Al5 Gd3 O12 (Ia-3d) was studied in DFT-r2SCAN, where its volume of the unit cell equals 1775 Å³, its number of formula units Z equals 8 and its volume per atom equals 11.09 Å³.

orthorhombic AgGaSe2 was studied in DFT-HSE06, where its volume of the unit cell (16 atoms) equals 403.4 Å³.

Within DFT-r2SCAN, MnFe3 (Pm-3m) is found to have a volume of the unit cell (Z = 1) of 51.19 Å³.

Within DFT-PBEsol, Ag2 Ca1 La2 Sr1 Te6 (Pm) is found to have a volume of the unit cell of 375.1 Å³ and a number of formula units Z of 1.

Al2 La1 O6 Sc1 (R32) was studied in DFT (LDA), where its volume of the unit cell (hexagonal axes, 30 atoms) equals 298.5 Å³.

Within DFT-PBEsol, Li1 Pt7 (Fm-3m) is found to have a volume of the unit cell (32 atoms) of 466.0 Å³.

Within PET-OMat-S (machine-learned potential), Au4 Nb1 (I4/m) is found to have a volume of the unit cell (Z = 2) of 178.1 Å³ and a volume per atom of 17.81 Å³.

Within MACE-MPA-0 (machine-learned potential), Mo1 V8 (I4/mmm) is found to have a volume of the unit cell (18 atoms) of 244.6 Å³.

Within DFT-r2SCAN, F5 Sr1 Ti1 (P212121) is found to have a volume of the unit cell of 384.7 Å³, a number of atoms in the cell of 28 and a volume per atom of 13.74 Å³.

Ag2 Cu1 In1 (I-4m2) was studied in DFT-PBEsol, where its volume of the unit cell (8 atoms) equals 131.2 Å³.

Co2 Cu3 Ni1 Sn6 (R-3) was studied in DFT-r2SCAN, where its volume of the unit cell (hexagonal axes) equals 634.4 Å³ and its number of formula units Z equals 3.

Within r²SCAN+U, F9 Ni2 Sr1 Tl3 (P-3m1) is found to have a volume of the unit cell (Z = 1) of 236.5 Å³.

Within HSE06+D3, HgCl2 (Pnma) is found to have a volume of the unit cell of 324.7 Å³, a number of formula units Z of 4 and a volume per atom of 27.06 Å³.

Within r²SCAN+U+rVV10, Cl6 In1 Ni1 Tl1 (P312) is found to have a volume of the unit cell of 247.9 Å³ and a number of atoms in the cell of 9.

In1 Sn1 Ti6 (P-6m2) was studied in DFT-r2SCAN, where its volume of the unit cell (8 atoms) equals 143.2 Å³ and its volume per atom equals 17.90 Å³.

Within DFT-r2SCAN, orthorhombic Cu4O(AsO4)2 is found to have a volume of the unit cell of 731.4 Å³ and a number of formula units Z of 4.